HSE06, intrinsic part, bands filled at 300 K predicts that ScHfRh2 (Fm-3m, no. 225) has an intrinsic spin Hall conductivity calculated with HSE06 of 111 ħ/e S/cm and a HSE06 intrinsic SHC for a spin current polarized along its flow direction of 0 ħ/e S/cm.